* BaLa5S6 (space group #12): r2SCAN+rVV10 states at the Fermi level 0.48 per eV per atom
* TiB (space group Pnma): r2SCAN meta-GGA states at the Fermi level 0.45 per eV per atom
* LaNi9Si3 (space group C2/m): r2SCAN meta-GGA states at the Fermi level 0.61 per eV per atom
* Ta6FeIn (space group Pm-3): r2SCAN meta-GGA states at the Fermi level 0.86 per eV per atom
* Ca2Ag3Zn4 (space group #69): r2SCAN meta-GGA states at the Fermi level 0.41 per eV per atom
* V2WFe (space group P4/mmm): r2SCAN meta-GGA states at the Fermi level 0.64 per eV per atom
* La3Au7Ga4 (space group #12): r2SCAN meta-GGA states at the Fermi level 0.55 per eV per atom
* LaScNi2Ga2 (space group P-3m1): r2SCAN meta-GGA states at the Fermi level 0.83 per eV per atom
* YPt6In (space group #123): r2SCAN meta-GGA states at the Fermi level 0.73 per eV per atom
* Sc2Ni2Zn (space group #71): r2SCAN meta-GGA states at the Fermi level 0.59 per eV per atom
* Ir2TiGe (space group #139): r2SCAN meta-GGA states at the Fermi level 0.15 per eV per atom
* Y4Pd3Pt (space group #25): r2SCAN meta-GGA states at the Fermi level 0.66 per eV per atom